First-principles data

La4Bi2Te (lanthanum bismuth telluride) (I4/mmm, no. 139) | PBEsol | cell volume: 936.9 Å³ | number of formula units Z: 4
C1 Cs1 N1 (Amm2, no. 38) | r2SCAN+D4 | unit cell volume (6 atoms): 151.4 Å³
BaSrPdGa (R3m) | PET-OMAD-S (machine-learned potential) | volume of the unit cell (hexagonal axes): 431.4 Å³ | number of atoms in the cell: 12 | volume per atom: 35.95 Å³
La6 P1 S5 (C2/m, no. 12) | PBEsol | cell volume V (24 atoms): 595.6 Å³
TiGe (P21/m) | r2SCAN | volume of the conventional unit cell: 63.90 Å³ | number of atoms in the cell: 4 | volume per atom: 15.97 Å³
Ta4Nb3Pt intermetallic (P4/mmm, no. 123) | r2SCAN | unit-cell volume (8 atoms): 140.3 Å³
Ba2 Bi1 I1 O3 (P2/m, no. 10) | r2SCAN+rVV10 | unit cell volume: 376.3 Å³ | number of formula units Z: 2
Zn3STe2 (P1) | HSE06 | volume of the conventional unit cell (Z = 2): 279.0 Å³
Ti2Si (P63/mmc) | PBEsol | conventional cell volume (Z = 2): 87.93 Å³
CuAl2 (I4/mmm) | PET-OMat-S (machine-learned potential) | cell volume: 87.01 Å³ | number of atoms in the cell: 6
HfPd2Li (Fm-3m) | PET-OMAD-S (machine-learned potential) | cell volume: 249.4 Å³ | number of atoms in the cell: 16
ordered PbSe0.8Te0.2 (R3m, no. 160) | r2SCAN | unit cell volume (hexagonal axes, 30 atoms): 1187 Å³ | volume per atom: 39.58 Å³
ScLuO3 (R-3c) | SevenNet-l3i5+D3(BJ) (machine-learned potential) | unit cell volume (hexagonal axes): 392.8 Å³ | number of formula units Z: 6
Al2 As1 P1 (P3m1, no. 156) | GFN1-xTB (tight binding) | conventional cell volume: 85.79 Å³ | number of formula units Z: 1
HfZrCl8 (P2) | PET-OMat-S+D3(BJ) (machine-learned potential) | unit-cell volume: 275.4 Å³ | number of formula units Z: 1
boron monoarsenide (P6_3/mmc, no. 194) | r2SCAN+rVV10 | cell volume: 73.71 Å³ | number of formula units Z: 2
K4ScCr2F12 (I41) | r2SCAN+U | unit-cell volume: 1140 Å³ | number of formula units Z: 4
tantalum tetratelluride (P4/mcc, no. 124) | HISS+SOC | unit cell volume: 293.3 Å³ | number of atoms in the cell: 10
carbon dioxide (C2, no. 5) | MACE-MPA-0 (machine-learned potential) | cell volume V (24 atoms): 232.0 Å³
TaVWN3 (tantalum vanadium tungsten nitride) (Amm2, no. 38) | PBEsol | unit cell volume (12 atoms): 116.7 Å³ | volume per atom: 9.725 Å³
NiAs-type magnesium monosulfide | LDA | cell volume: 67.93 Å³ | number of atoms in the cell: 4
Ag2S (P212121) | PET-OMAD-S (machine-learned potential) | unit-cell volume: 208.3 Å³ | number of formula units Z: 4
Ge1 S2 Sn1 Te2 (P3m1, no. 156) | r2SCAN+D3(BJ) | cell volume V (6 atoms): 155.5 Å³
CaAu2O4 (calcium gold oxide) (I4_1/a, no. 88) | r2SCAN | cell volume (Z = 4): 364.0 Å³